| formula | symmetry | theory | intensity reflection coefficient at 450 nm [%] | intensity reflection coefficient at 550 nm [%] | intensity reflection coefficient at 633 nm [%] | intensity reflection coefficient at 650 nm [%] |
|---|---|---|---|---|---|---|
| Zr2Fe2Al | Cmmm | r²SCAN | 53 | 60 | 58 | 58 |
| Mg$_{5}$PtIn | P4/mmm | r²SCAN | 68 | 70 | 67 | 66 |
| Ag$_{12}$Au$_{3}$In | P4/mmm | r²SCAN | 81 | 90 | 90 | 90 |
| ZrPd7As2 | I4/mmm | r²SCAN | 53 | 57 | 57 | 57 |
| Mg$_{2}$ZrPt$_{9}$ | P4/mmm | r²SCAN | 69 | 61 | 56 | 55 |
| Ca$_{2}$Pd$_{6}$P$_{3}$ | P$\bar{6}$2m | r²SCAN | 51 | 52 | 53 | 54 |
| BaPdAl$_{4}$ | Pmma | r²SCAN | 59 | 53 | 53 | 53 |
| Nb6WIr | Amm2 | r²SCAN | 58 | 64 | 66 | 67 |
| Cu$_{2}$TiTe$_{3}$ | C2/m | r²SCAN | 41 | 41 | 43 | 43 |
| HfTa5Mo4 | P4/mmm | r²SCAN | 51 | 52 | 53 | 53 |
| ordered Pt$_{3}$In$_{0.75}$Ga$_{0.25}$ | P4/mmm | r²SCAN | 61 | 69 | 63 | 62 |
| La$_{2}$PdAg | P2$_{1}$/m | r²SCAN | 42 | 45 | 52 | 53 |
| Zr$_{2}$PdH$_{2}$ | I4/mmm | r²SCAN | 34 | 41 | 51 | 53 |
| Hf3Fe2Rh | P4/mmm | r²SCAN | 46 | 48 | 49 | 50 |
| Ba2Au3AlSn4 | P-4m2 | r²SCAN | 52 | 54 | 53 | 53 |
| IrPdZnSn | I$\bar{4}$m2 | r²SCAN | 43 | 48 | 50 | 51 |
| LaMgGe$_{2}$ | I4$_{1}$/amd | r²SCAN | 49 | 52 | 52 | 52 |
| La$_{8}$PdGa$_{2}$ | C2/m | r²SCAN | 62 | 65 | 64 | 64 |
| Mo5B2P | I4/mcm | r²SCAN | 52 | 60 | 72 | 73 |
| LaRhSb | Pnma | r²SCAN | 44 | 42 | 40 | 40 |
| LaYNi$_{4}$ | F$\bar{4}$3m | r²SCAN | 57 | 60 | 55 | 54 |
| ZrPtSi$_{2}$ | Cmcm | r²SCAN | 50 | 54 | 59 | 59 |
| Ca$_{2}$GaSi | P2$_{1}$/m | r²SCAN | 41 | 46 | 44 | 44 |
| Li$_{2}$Ca$_{3}$N$_{6}$ | Pmma | r²SCAN | 32 | 48 | 55 | 56 |